## Hf3SiO8 (P-43m), at 600 K
r²SCAN results
frequency ω at which the normalized cumulative κL reaches 50%: 80 cm⁻¹
frequency ω at which the normalized cumulative κL reaches 90%: 381 cm⁻¹

## Ca₂Pd₂Cu₄P₅ (I4/mmm)
r²SCAN results
ε′(633 nm): 7.0
imaginary relative permittivity (2nk) at 633 nm: 9.1

## La₂RhPt₃Ga₄ (P-4m2)
r²SCAN results
hyperbolic bandwidth: 0.00 eV
average interband ε₂ between 800 and 2500 nm: 41

## BeHg₃Te₄ (P3m1)
GGA-PBEsol results
elastic stiffness constant C44: 14.18 GPa
Poisson's ratio from the Hill-averaged bulk and shear moduli: 0.342
vL (polycrystal): 2.953 km s⁻¹
polycrystalline transverse sound velocity: 1.446 km s⁻¹
elastic Debye temperature θD: 153.4 K

## MgTa₂B₆ (P6/mmm)
PET-OMat-S (machine-learned potential) results
remark: without LO-TO splitting
highest phonon wavenumber at q = 0 (without LO–TO splitting): 862 cm⁻¹

## Sr₂Pd₂Ge (Fdd2), (010) surface, outermost layer half a layer of Ge, subsurface Sr
r²SCAN results
specific surface energy: 0.9 J m⁻²

## C17H13F3O2S (P-1)
r2SCAN+rVV10 results
electron occupation of the 2p subshell per carbon atom: 2.7
carbon 2p band centre (filled states only, valence band top at zero): -4.95 eV
electron occupation of the 1s subshell per hydrogen atom: 0.7
hydrogen 1s band centre (filled states only, valence band top at zero): -5.78 eV
electron occupation of the 2p subshell per oxygen atom: 4.7
oxygen 2p band centre (filled states only, valence band top at zero): -4.49 eV

## Mg₄Pd₅In (P4/mmm)
r²SCAN results
shear modulus of elasticity: 23.2 GPa
Young's modulus of elasticity: 65.0 GPa
lateral contraction ratio ν: 0.40
crystal density: 7.69 g/cc
bulk modulus: 108 GPa
universal anisotropy index A^U: 32

## ZrMnB4 (Pbam)
r²SCAN results
bulk modulus: 227 GPa

## CuAuGa₂Al₂ (P4mm), (201) surface
r²SCAN results
specific surface energy: 1.2 J m⁻²

## Li2TaO3 (C2/m)
r²SCAN results
bulk-to-shear modulus ratio: 1.64
compressional wave velocity: 5.53 km s⁻¹
transverse speed of sound: 3.21 km s⁻¹
average sound speed v_avg: 3.56 km s⁻¹
θ_Debye: 500 K
minimum lattice thermal conductivity κ_min: 1.5 W/(m·K)

## SrCoO₃ (R-3m)
r2SCAN+U results
spin polarization P of the electric current: 81 %

## Au₂InSnBi (C2/m)
r2SCAN+rVV10 results
unscreened free-carrier plasma energy ħω_p: 5.45 eV
lowest unscreened intraband plasma energy over electric-field directions: 4.56 eV
lowest bulk plasmon energy: 10.91 eV
−ε′/ε″ (633 nm): 0.69
solar energy absorption of an opaque layer: 27 %
visible transmittance T_vis at a film thickness of 10 nm: 17 %

## IrZnGa₂ (P4₂nm), temperature: 600, bands: hse06, carriers: holes, doping: 19
strained cells' stresses (r2SCAN) results
AMSET input longitudinal modulus: 220 GPa

## a-Si₃₆.₇O₄₃N₂₀.₃
r2SCAN+rVV10 results
remark: a learned potential made the glass; this method failed its lab check; its conductivities tend to be low
κAF(600 K): 1.32 W/(m·K)

## Ba2MgUO6 (Fm-3m)
r²SCAN results
formation energy per atom: -3.3 eV/atom
observed: formation enthalpy = -3245.9 kJ/mol, or -3.3641 eV/atom (298.15 K)

## Pt₂Al₃Si (Cmc2₁)
r²SCAN results
crystal density: 8.52 g/cc
formation energy ΔEcp relative to the most competing phases: 116 meV per atom
cohesion energy: 5.25 eV/atom
electronic density of states at the Fermi level N(EF): 0.37 per eV per atom

## InAl₃NSb₃ (Pmm2)
r²SCAN results
DOS near EF (about ±0.2 eV): 0.093 states/eV per atom

## Ba₃Pd₄As₄ (Pmmm)
r²SCAN results
wavelength of the reflectance dip: 610 nm
reflectance at the dip minimum: 34 %

## CaZn₂ (Fd-3m)
HSE results
mean atomic volume: 21 Å^3/atom

## AgCu2GaTe4 (I-42m), -1% biaxial strain in the (001) plane
r²SCAN results
mean atomic volume: 27 Å^3/atom

## Fr₂CoS₂ (Ibam)
r2SCAN+rVV10 shifted to the HSE06 gap results
refractive index n (λ → ∞): 2.04
electronic dielectric constant: 4.16
refractive index at a wavelength of 589 nm: 2.12
birefringence in the long-wavelength limit: 0.147
optical anisotropy Δn (589 nm): 0.194
Abbe number Vd: 14

## GeSb₂S₇ (P2₁)
r2SCAN+rVV10 results
formation energy per atom: -0.2 eV/atom

## Cs3NpSe4 (Cmmm)
r2SCAN+rVV10 results
electron density-of-states effective mass: 3.5 m₀
conduction band effective density of states Nc at 300 K: 1.7e+20 per cm³
E(next same-spin CB) − E(lowest CB): 0.02 eV
hole effective mass mh*: 1.2 m₀
valence band DOS mass: 1.6 m₀
Nv at 300 K: 4.9e+19 per cm³